First-principles data

Compound & Symmetry & Case & Method & Remark & Result \\
\hline
β-silicon nitride & - & Au_i, defect formation energy minimized over growth conditions & r²SCAN with HSE06 band edges & - & formation energy with Fermi level at valence band top (charge +2) 1.74 eV; formation energy with Fermi level at valence band top (charge +1) 1.64 eV; formation energy with Fermi level at valence band top (charge 0) 4.82 eV; formation energy with Fermi level at valence band top (charge -1) 8.21 eV \\
Mg2VN3 & Cmc21 & S on N's site, site 8b at 0.15 0.18 0.58, in the growth that favours it most & r²SCAN with HSE06 band edges & further charges may be stable & formation energy with Fermi level at valence band top (charge 0) 2.02 eV \\
Ba3Al3As5 & R-3c, #167 & La_Ba, under growth conditions most conducive to the defect, on the 6a site at (0, 0, 0.25) & r²SCAN+rVV10 with HSE06 band edges & - & formation energy with Fermi level at valence band top (charge +1) -0.41 eV \\
BiZn2VO6 & P-1, #2 & Vac_V, defect formation energy minimized over growth conditions & r²SCAN with HSE06 band edges & - & formation energy with Fermi level at valence band top (charge -5) 17.11 eV \\
rhombohedral SbI3 & R-3 & interstitial H, in the growth that favours it most & r²SCAN+rVV10 with HSE06 band edges & - & formation energy with Fermi level at valence band top (charge +1) 0.48 eV; formation energy with Fermi level at valence band top (charge 0) 2.32 eV; formation energy with Fermi level at valence band top (charge -1) 3.10 eV \\
Ag4CdSi2S7 & Cc, #9 & S_Si, under growth conditions most conducive to the defect, on the 4a site at (0.14, 0.19, 0.72) & r²SCAN with HSE06 band edges & further charges may be stable & formation energy with Fermi level at valence band top (charge +2) 1.79 eV; formation energy with Fermi level at valence band top (charge +1) 1.30 eV; formation energy with Fermi level at valence band top (charge 0) 1.19 eV; formation energy with Fermi level at valence band top (charge -1) 2.88 eV; formation energy with Fermi level at valence band top (charge -2) 4.16 eV \\
cadmium selenide & P63mc, #186 & Ag_Cd, Wyckoff 2b, x = 1/3, y = 2/3, z = 0.25, at the chemical potential limit most favourable to the defect & r²SCAN+rVV10 with HSE06 band edges & further charges may be stable & formation energy with Fermi level at valence band top (charge +2) 1.65 eV; formation energy with Fermi level at valence band top (charge +1) 1.29 eV; formation energy with Fermi level at valence band top (charge 0) 0.72 eV; formation energy with Fermi level at valence band top (charge -1) 1.44 eV \\
Cu(C4H4N2)(SCN) & P21 & P on N's site, site 2a at 0.23 0.88 0.29, in equilibrium with the phases into which the crystal would decompose & r²SCAN+rVV10 with HSE06 band edges & - & formation energy with Fermi level at valence band top (charge 0) 0.94 eV \\